Calculated properties

AsCuHHo (P4/nmm)
functional: r²SCAN
volume of the unit cell (8 atoms): 115.1 Å³

BaFe2O6Sr (R-3m)
functional: r2SCAN+U
volume of the unit cell (hexagonal axes): 755.4 Å³
number of formula units Z: 6

MoTcRh2 (P4/mmm)
functional: r²SCAN
volume of the unit cell: 56.76 Å³
number of formula units Z: 1

magnesium sulfide (MgS) (P42/mnm)
functional: r²SCAN
volume of the unit cell: 188.2 Å³
number of atoms in the cell: 8

BiCuFO2 (P4mm)
functional: r²SCAN
volume of the unit cell: 69.05 Å³
number of atoms in the cell: 5

ordered W0.25Mo0.75S2 (Pmm2)
functional: PBE+D3(BJ)
volume of the unit cell: 208.1 Å³
number of atoms in the cell: 12

At2Br5Cl (Cm)
functional: rVV10
volume of the unit cell (16 atoms): 552.6 Å³

BaCuIn5 (P4/mmm)
functional: MACE-MPA-0 (machine-learned potential)
volume of the unit cell: 189.3 Å³
number of atoms in the cell: 7
volume per atom: 27.05 Å³

HgSe2Zn (R3m)
functional: r2SCAN+rVV10
volume of the unit cell (hexagonal axes): 306.5 Å³
number of formula units Z: 3

CoGa5Zr (P4/mmm)
functional: r2SCAN+rVV10
volume of the unit cell: 109.6 Å³
number of atoms in the cell: 7

InN3Y2 (P-3m1)
functional: LDA
volume of the unit cell (6 atoms): 80.18 Å³
volume per atom: 13.36 Å³

CaFeOS (Cmc21)
functional: MACE-MPA-0 (machine-learned potential)
remark: doubtful: it relaxed to a cell whose proportions differ from the given one's by over 8%
volume of the unit cell: 291.5 Å³
number of formula units Z: 4
volume per atom: 18.22 Å³

Au2Lu2MgSe5 (P3m1)
functional: HSEsol
volume of the unit cell (10 atoms): 278.6 Å³

K4SnSiS6 (P1)
functional: r2SCAN+rVV10
volume of the unit cell: 335.5 Å³
number of atoms in the cell: 12

ClGaSe (P3m1)
functional: r²SCAN
volume of the unit cell: 80.67 Å³
number of formula units Z: 1

rutile iron(II) fluoride (P42/mnm)
functional: OFR2
volume of the unit cell: 71.10 Å³
number of formula units Z: 2

S6SbSc3 (C2/m)
functional: r2SCAN+rVV10
volume of the unit cell (20 atoms): 448.8 Å³
volume per atom: 22.44 Å³

GdGaO3 (Pnma)
functional: r²SCAN
volume of the unit cell: 224.4 Å³
number of atoms in the cell: 20

BiP5 (P21)
functional: r²SCAN
volume of the unit cell: 269.8 Å³
number of atoms in the cell: 12

BaHfSe3 (R-3c)
functional: MACE-MPA-0 (machine-learned potential)
volume of the unit cell (hexagonal axes): 849.0 Å³
number of atoms in the cell: 30

C13Nb12W (R-3)
functional: r²SCAN
volume of the unit cell (hexagonal axes): 872.0 Å³
number of atoms in the cell: 78

AuBa2Pt3Zn4 (P-4m2)
functional: r²SCAN
volume of the unit cell: 211.9 Å³
number of atoms in the cell: 10

rhodium (Rh)
functional: LAK
volume of the unit cell: 57.96 Å³
number of atoms in the cell: 4

IMgS2Sc (I-4m2)
functional: LAK
volume of the unit cell (Z = 2): 273.9 Å³